DFT results

r2SCAN predicts that neighborite (F$_3$MgNa) has a lattice vibrational entropy at 50 K of 5.5 J/(mol K), a lattice vibrational entropy at 100 K of 26.0 J/(mol K), a lattice vibrational entropy at 200 K of 73.5 J/(mol K), a lattice vibrational entropy at 298 K of 112.0 J/(mol K), a lattice vibrational entropy at 600 K of 191.5 J/(mol K) and a lattice vibrational entropy at 1000 K of 253.5 J/(mol K).

r2SCAN+rVV10 predicts that Mg2Al2Se4S in P-3m1 has a lattice vibrational entropy at 50 K of 27.9 J/(mol K), a lattice vibrational entropy at 100 K of 87.3 J/(mol K), a lattice vibrational entropy at 200 K of 193.5 J/(mol K), a lattice vibrational entropy at 298 K of 270.9 J/(mol K), a lattice vibrational entropy at 600 K of 420.3 J/(mol K) and a lattice vibrational entropy at 1000 K of 532.8 J/(mol K).

r2SCAN predicts that VFeRuAl in F-43m has a lattice vibrational entropy at 50 K of 2.4 J/(mol K), a lattice vibrational entropy at 100 K of 16.4 J/(mol K), a lattice vibrational entropy at 200 K of 56.0 J/(mol K), a lattice vibrational entropy at 298 K of 88.4 J/(mol K), a lattice vibrational entropy at 600 K of 152.8 J/(mol K) and a lattice vibrational entropy at 1000 K of 202.8 J/(mol K).

r2SCAN predicts that InS$_6$ScY$_2$ in R3, No. 146 has a lattice vibrational entropy at 50 K of 30 J/(mol K), a lattice vibrational entropy at 100 K of 97 J/(mol K), a lattice vibrational entropy at 200 K of 220 J/(mol K), a lattice vibrational entropy at 298 K of 307 J/(mol K), a lattice vibrational entropy at 600 K of 474 J/(mol K) and a lattice vibrational entropy at 1000 K of 600 J/(mol K).

r2SCAN+rVV10 predicts that MgCd4S5 in R3m has a lattice vibrational entropy at 50 K of 57 J/(mol K), a lattice vibrational entropy at 100 K of 131 J/(mol K), a lattice vibrational entropy at 200 K of 254 J/(mol K), a lattice vibrational entropy at 298 K of 341 J/(mol K), a lattice vibrational entropy at 600 K of 507 J/(mol K) and a lattice vibrational entropy at 1000 K of 633 J/(mol K).

As measured, Cl4OW (I4) has a standard entropy of 173 J/(mol K) (298 K). r2SCAN+rVV10 predicts that Cl$_4$OW in I4, No. 79 has a lattice vibrational entropy at 50 K of 28.8 J/(mol K), a lattice vibrational entropy at 100 K of 70.8 J/(mol K), a lattice vibrational entropy at 200 K of 138.6 J/(mol K), a lattice vibrational entropy at 298 K of 187.8 J/(mol K), a lattice vibrational entropy at 600 K of 283.8 J/(mol K) and a lattice vibrational entropy at 1000 K of 358.2 J/(mol K).

r2SCAN gives KNa$_2$O$_9$P$_3$ in P$\bar{1}$, No. 2 a lattice vibrational entropy at 50 K of 27 J/(mol K), a lattice vibrational entropy at 100 K of 87 J/(mol K), a lattice vibrational entropy at 200 K of 201 J/(mol K), a lattice vibrational entropy at 298 K of 292 J/(mol K), a lattice vibrational entropy at 600 K of 496 J/(mol K) and a lattice vibrational entropy at 1000 K of 670 J/(mol K).

r2SCAN+U predicts that BaCoNb2O8 in P-1 has a lattice vibrational entropy at 50 K of 28 J/(mol K), a lattice vibrational entropy at 100 K of 76 J/(mol K), a lattice vibrational entropy at 200 K of 172 J/(mol K), a lattice vibrational entropy at 298 K of 252 J/(mol K), a lattice vibrational entropy at 600 K of 428 J/(mol K) and a lattice vibrational entropy at 1000 K of 574 J/(mol K).